Computed values

Within DFT-PBEsol, Au2CuSb (P4/mmm) is found to have a conventional cell volume of 70.96 Å³, a number of formula units Z of 1 and a volume per atom of 17.74 Å³.

hexagonal HfSSe (P63mc) was studied in DFT (LDA), where its conventional cell volume equals 134.7 Å³, its number of formula units Z equals 2 and its volume per atom equals 22.45 Å³.

Mn3As2O8 (P-1) was studied in DFT-PBEsol (remark: not the ground state), where its conventional cell volume (Z = 1) equals 166.2 Å³ and its volume per atom equals 12.78 Å³.

β-NiZn (Pm-3m) was studied in DFT (LDA), where its conventional cell volume equals 22.05 Å³ and its number of formula units Z equals 1.

Zr2TiGeO8 (Cmmm) was studied in DFT-r2SCAN, where its conventional cell volume equals 272.7 Å³ and its number of atoms in the cell equals 24.

Within SCAN, LHO pyrochlore is found to have a conventional cell volume of 1238 Å³ and a number of formula units Z of 8.

Within DFT-r2SCAN, orthorhombic ZrPt2Cu (Pmmn) is found to have a conventional cell volume of 125.8 Å³, a number of formula units Z of 2 and a volume per atom of 15.72 Å³.

h-boron nitride (P63/mmc) was studied in optB88-vdW, where its conventional cell volume (4 atoms) equals 35.34 Å³.

IrPt (C2/m) was studied in DFT-PBE, where its conventional cell volume (8 atoms) equals 120.5 Å³ and its volume per atom equals 15.06 Å³.

Within RPBE, monoclinic caesium dihydrogen phosphate (P21/m) is found to have a conventional cell volume (Z = 2) of 269.4 Å³ and a volume per atom of 16.84 Å³.

Within DFT-PBEsol, tetragonal HfGe2BiO8 (I-4m2) is found to have a conventional cell volume (Z = 2) of 297.5 Å³.

orthorhombic VWP2 (Imm2) was studied in DFT-r2SCAN, where its conventional cell volume equals 110.6 Å³ and its number of formula units Z equals 2.

Within r2SCAN+rVV10, Sr3Sn4Se7 (C2) is found to have a conventional cell volume (56 atoms) of 1637 Å³.

hexagonal YAl2 (yttrium dialuminide) (P63/mmc) was studied in DFT-r2SCAN, where its conventional cell volume equals 242.6 Å³ and its number of atoms in the cell equals 12.

Within DFT-PBE, tetragonal MnFe4 (I4/mmm) (remark: doubtful) is found to have a conventional cell volume (Z = 2) of 113.3 Å³.

Within r2SCAN+D3(BJ), 2H-niobium(IV) sulfide is found to have a conventional cell volume (6 atoms) of 114.6 Å³.

AgCuIn2 (P-3m1) was studied in WC, where its conventional cell volume equals 80.63 Å³, its number of atoms in the cell equals 4 and its volume per atom equals 20.16 Å³.

Within DFT-PBEsol, trigonal AgTiS2 (P-3m1) is found to have a conventional cell volume (4 atoms) of 66.80 Å³ and a volume per atom of 16.70 Å³.

Within DFT-r2SCAN, chalcopyrite zinc germanium diarsenide (I-42d) is found to have a conventional cell volume (16 atoms) of 360.5 Å³ and a volume per atom of 22.53 Å³.

Within DFT-PBEsol, tetragonal TiAu2 (I4/mmm) is found to have a conventional cell volume of 98.54 Å³ and a number of atoms in the cell of 6.

Within DFT-PBEsol, tetragonal Mg2Pt4Pd2B (I4/mmm) is found to have a conventional cell volume (Z = 2) of 259.4 Å³.

orthorhombic W2Al3Ge (Amm2) was studied in DFT-PBEsol, where its conventional cell volume (12 atoms) equals 180.4 Å³ and its volume per atom equals 15.03 Å³.

Within PET-OMAD-S (machine-learned potential), orthorhombic potassium cyanide (Pmmn) is found to have a conventional cell volume of 132.8 Å³ and a number of atoms in the cell of 6.

Within DFT-r2SCAN, pyrochlore Dy2Tc2O7 is found to have a conventional cell volume (88 atoms) of 1065 Å³.

Within DFT-HSE06, Ta2Nb3V (R-3m) is found to have a conventional cell volume (hexagonal axes, 18 atoms) of 314.5 Å³.

Within DFT-PBEsol, tetragonal Ti3NbPdPt (I4/mmm) is found to have a conventional cell volume of 377.0 Å³ and a number of formula units Z of 4.

Ba2SrCaC4O12 (Pm) was studied in r2SCAN+rVV10, where its conventional cell volume equals 274.2 Å³, its number of formula units Z equals 1 and its volume per atom equals 13.71 Å³.

Within LAK, tetragonal GeSe2 (germanium(IV) selenide) (I-42d) is found to have a conventional cell volume (Z = 4) of 351.1 Å³.

orthorhombic YLuRu4Ge2Si2 (Amm2) was studied in r2SCAN+SOC, where its conventional cell volume (Z = 2) equals 336.8 Å³.

Within r2SCAN+rVV10, trigonal VZr3Se5Te3 (P3m1) is found to have a conventional cell volume (Z = 1) of 317.5 Å³ and a volume per atom of 26.46 Å³.

Within rVV10, trigonal Zr3SSe5 (P3m1) is found to have a conventional cell volume of 230.1 Å³ and a number of atoms in the cell of 9.

MnFe11Ir4 (Pm-3m) was studied in PET-OMat-S (machine-learned potential), where its conventional cell volume equals 203.7 Å³ and its number of atoms in the cell equals 16.